Simulation summary

r2SCAN meta-GGA run on SrCaSn (Pnma, No. 62) finished: 11 component of the elastic stiffness tensor in Voigt notation = 53.1 GPa, 12 component of the elastic stiffness tensor in Voigt notation = 18.4 GPa, 13 component of the elastic stiffness tensor in Voigt notation = 15.2 GPa, 22 component of the elastic stiffness tensor in Voigt notation = 62.8 GPa, 23 component of the elastic stiffness tensor in Voigt notation = 26.9 GPa, 33 component of the elastic stiffness tensor in Voigt notation = 55.9 GPa